Within r²SCAN, LaYZnIn in F4̄3m is found to have an energy above hull of 57 meV/atom, a cohesive energy of 3.46 eV/atom, a states at Fermi level of 0.80 per eV per atom, an unenhanced Sommerfeld coefficient of 7.52 mJ/(mol K²) and a density of 6.27 g/cm³.

TaPdNiTe3 in P21/m was studied in PBEsol+DMFT, where its electronic heat capacity coefficient γ equals 6.450 mJ/(mol K²).

Within r2SCAN+rVV10, ordered LaTe₂Se₀.₅S₀.₅ in Amm2 is found to have a vibrational entropy (50 K) of 24.8 J/(mol K), a vibrational entropy (100 K) of 69.2 J/(mol K), a vibrational entropy (200 K) of 129.6 J/(mol K), a vibrational entropy (298 K) of 167.6 J/(mol K), a vibrational entropy (600 K) of 236.4 J/(mol K) and a vibrational entropy (1000 K) of 287.2 J/(mol K).

Within r2SCAN+rVV10, ordered Mg₀.₂Cd₀.₈Te in R3m is found to have an isochoric heat capacity (50 K) of 25.0 J/(mol K), an isochoric heat capacity (100 K) of 39.0 J/(mol K), an isochoric heat capacity (200 K) of 46.6 J/(mol K), an isochoric heat capacity (298 K) of 48.4 J/(mol K), an isochoric heat capacity (600 K) of 49.4 J/(mol K) and an isochoric heat capacity (1000 K) of 49.8 J/(mol K).

CrTi3C2N2 in P-6m2 (on the lattice of CrMo3C2N2) was studied in PBEsol+DMFT, where its electronic heat capacity coefficient γ equals 23.424 mJ/(mol K²).

When CuAl (body-centered orthorhombic) is measured, the density is 5.13 g/cm³. Within r²SCAN, CuAl in P2₁2₁2₁ is found to have an energy above hull of 95 meV/atom, a cohesive energy of 3.89 eV/atom, a states at Fermi level of 0.25 per eV per atom, an unenhanced Sommerfeld coefficient of 1.16 mJ/(mol K²) and a density of 5.64 g/cm³.

Ni2TiS3 in P21/m was studied in r2SCAN+rVV10, where its energy above hull equals 108 meV/atom, its cohesive energy equals 4.87 eV/atom, its states at Fermi level equals 0.45 per eV per atom, its unenhanced Sommerfeld coefficient equals 6.42 mJ/(mol K²) and its density equals 4.30 g/cm³.

YCo2Ge4 in Pnma was studied in r²SCAN, where its energy above hull equals 67 meV/atom, its cohesive energy equals 4.49 eV/atom, its states at Fermi level equals 0.29 per eV per atom, its unenhanced Sommerfeld coefficient equals 4.83 mJ/(mol K²) and its density equals 7.60 g/cm³.